Calculated properties

With PET-MAD-S 1.6 (machine-learned potential), we obtain for InAl3As2Sb2 (Cm) a unit-cell volume of 438.6 Å³, a number of atoms in the cell of 16 and a volume per atom of 27.41 Å³.
Calculations on β-BeI₂ with DFT-PBEsol yield a unit cell volume (96 atoms) of 3247 Å³.
Calculations on Se4 Sn1 Zr1 (P2/c) with r²SCAN+D3(BJ) yield a conventional cell volume of 316.4 Å³ and a number of formula units Z of 2.
Calculations on ordered InTe₀.₂₅Se₀.₂₅S₀.₅ (P3m1) with DFT (LDA) yield a unit cell volume of 218.9 Å³ and a number of atoms in the cell of 8.
Calculations on Au3 Ta1 (P4/mmm) with DFT (r2SCAN) yield a volume of the unit cell of 69.78 Å³ and a number of formula units Z of 1.
Calculations on Ir5 Pt1 (Cmmm) with vdW-DF2 yield a unit-cell volume of 192.9 Å³, a number of formula units Z of 2 and a volume per atom of 16.07 Å³.
With hybrid DFT (HSE06), we obtain for NaLaOsH6 (F-43m) a cell volume of 390.8 Å³, a number of formula units Z of 4 and a volume per atom of 10.86 Å³.
Calculations on Ge5 Se2 (Cmmm) with r²SCAN+rVV10 yield a cell volume (28 atoms) of 722.7 Å³.
Calculations on Cu2Fe3Nb(PO4)6 (P1) with r²SCAN+U yield a unit cell volume (36 atoms) of 439.2 Å³.
Calculations on As3 Ga4 N1 (Amm2) with DFT-PBEsol yield a volume of the conventional unit cell of 312.2 Å³ and a number of formula units Z of 2.
With DFT-PBEsol, we obtain for Pd1 Sb1 Zr1 (Pnma) a cell volume V of 230.4 Å³ and a number of atoms in the cell of 12.
Calculations on Pt1 Se2 (R3̄m) with r²SCAN+D4 yield a volume of the conventional unit cell (hexagonal axes, 9 atoms) of 227.6 Å³.
Calculations on Li7N2Cl (Cmmm) with r²SCANh yield a unit cell volume of 231.0 Å³, a number of formula units Z of 2 and a volume per atom of 11.55 Å³.
Calculations on TiNbRu3Ag (Amm2) with HISS yield a unit cell volume (12 atoms) of 177.0 Å³ and a volume per atom of 14.75 Å³.
Calculations on TaNbAsP (Cm) with BEEF-vdW yield a unit cell volume of 269.1 Å³ and a number of formula units Z of 4.
With r²SCAN+U, we obtain for Gd15 Mg1 O48 Si1 Ti15 (P1) a cell volume of 933.6 Å³, a number of formula units Z of 1 and a volume per atom of 11.67 Å³.
Calculations on Ta4InTe4Se4 (F-43m) with PET-OMAD-S (machine-learned potential) yield a cell volume of 1330 Å³ and a number of formula units Z of 4.
Calculations on CO2 (P42/mnm) with DFT (r2SCAN) yield a volume of the unit cell (Z = 2) of 88.38 Å³ and a volume per atom of 14.73 Å³.
With DFT-PBEsol, we obtain for ordered Ba₀.₅Sr₀.₅Ta₀.₅Nb₀.₅O₃ (F4̄3m) a unit cell volume (40 atoms) of 530.3 Å³ and a volume per atom of 13.26 Å³.
Calculations on Nb1 Pt1 Rh1 Zn1 (F222) with SOGGA yield a volume of the conventional unit cell of 232.0 Å³ and a number of formula units Z of 4.
With PET-OMat-S (machine-learned potential), we obtain for B20 NiSi a conventional cell volume (Z = 4) of 91.42 Å³.
With DFT-PBE, we obtain for double perovskite MgLa₂TiO₆ a cell volume V of 249.7 Å³, a number of formula units Z of 2 and a volume per atom of 12.48 Å³.
With DFT (r2SCAN), we obtain for Fe1 Ga1 Rh2 (Fm3̄m) a cell volume (16 atoms) of 214.6 Å³.
Calculations on SnSi2GeO8 (Pmmm) with MACE-MPA-0 (machine-learned potential) yield a volume of the unit cell (12 atoms) of 115.7 Å³.